At the PET-OMAD-S (machine-learned potential) level, gallium(III) phosphide in No. 12 shows a unit-cell volume of 160.9 Å³ and a number of atoms in the cell of 8.
According to r²SCAN, LaTiGe in No. 129 has a unit-cell volume of 143.1 Å³ and a number of formula units Z of 2.
According to r²SCAN, TlSb2O6 in No. 162 has a unit-cell volume of 127.4 Å³ and a number of formula units Z of 1.
According to r²SCAN, BaPtBiO6 in No. 163 has a unit-cell volume of 296.9 Å³ and a number of atoms in the cell of 18.
At the LAK level, dithallium telluride in No. 15 shows a unit-cell volume (Z = 44) of 5254 Å³.
According to HSE06+D3, COTe in R3m has a unit-cell volume (hexagonal axes) of 271.9 Å³ and a number of formula units Z of 3.
At the r²SCAN level, MnNi14Sn in No. 123 shows a unit-cell volume of 179.7 Å³ and a number of formula units Z of 1.
According to r²SCAN, UW4C4 in No. 87 has a unit-cell volume (Z = 2) of 221.2 Å³.
At the r²SCAN level, AuNpN in No. 129 shows a unit-cell volume (Z = 2) of 108.9 Å³.
According to r²SCAN, CdCl2-type nickel(II) chloride has a unit-cell volume (hexagonal axes) of 187.6 Å³ and a number of atoms in the cell of 9.
At the PBE level, ZrTi3Si8 in Amm2 shows a unit-cell volume of 359.7 Å³ and a number of atoms in the cell of 24.
According to PBE, C14 Laves phase NbFe2 has a unit-cell volume of 155.9 Å³, a number of formula units Z of 4 and a volume per atom of 12.99 Å³.
According to r²SCAN, Pd3Pt3Sn2 in No. 194 has a unit-cell volume of 258.9 Å³, a number of formula units Z of 2 and a volume per atom of 16.18 Å³.
According to MACE-MPA-0 (machine-learned potential), GeSi3O8 in R3m has a unit-cell volume (hexagonal axes) of 656.2 Å³ and a number of formula units Z of 3.
At the r²SCAN level, HfTi3In3 in No. 176 shows a unit-cell volume of 277.5 Å³, a number of formula units Z of 2 and a volume per atom of 19.82 Å³.
According to TM, ScZrN2 in P4/mmm has a unit-cell volume (Z = 1) of 46.82 Å³ and a volume per atom of 11.70 Å³.
At the r2SCAN+rVV10 level, NbWTe4 in No. 8 shows a unit-cell volume of 315.9 Å³ and a number of formula units Z of 2.
According to r2SCAN+rVV10, D0a TaNi3 has a unit-cell volume (Z = 2) of 95.02 Å³.
According to r2SCAN+rVV10, magnesium tetraphosphide in No. 14 has a unit-cell volume (10 atoms) of 195.2 Å³.
According to PBEsol, Al2Ti in No. 225 has a unit-cell volume of 232.5 Å³ and a number of atoms in the cell of 12.
At the r²SCAN level, pyrochlore Pb2Nd2O7 shows a unit-cell volume of 1292 Å³, a number of formula units Z of 8 and a volume per atom of 14.68 Å³.
According to PBEsol, orthorhombic cadmium diphosphide has a unit-cell volume (12 atoms) of 273.7 Å³.
At the PET-MAD-S 1.6+D3(BJ) (machine-learned potential) level, LiCdBr3 in No. 12 shows a unit-cell volume (Z = 4) of 575.6 Å³.
According to r²SCAN, SrMn2H6 in No. 74 has a unit-cell volume (36 atoms) of 367.6 Å³.